Computed values

Task: estimate the r²SCAN+rVV10 result for amorphous Al48La23B16Si13 oxynitride with 31% N (remark: a learned potential made the glass).
Answer: vibrational specific heat (harmonic, T = 500 K) 0.682 J g⁻¹ K⁻¹ and vibrational specific heat (harmonic, T = 600 K) 0.719 J g⁻¹ K⁻¹

Q: What does strained cells' levels (r²SCAN, without spin-orbit coupling) give for Ca3SnF2 (space group Pnma) (temperature: 600, bands: hse06, carriers: holes, doping: 19)?
A: The valence-band deformation potential is 2.5 eV.

Task: estimate the r2SCAN result for La4SnSi (space group P-1).
Answer: ΔE_hull 60 meV per atom, E_coh per atom 4.58 eV atom⁻¹, calculated density 6.02 g/cc and E_form (SOC) -0.636 eV atom⁻¹

Q: What does HSE06 give for BaSr3Si6 (space group Amm2)?
A: The electronic DOS in a window of about ±0.4 eV centered on the Fermi energy is 0.366 states/eV per atom.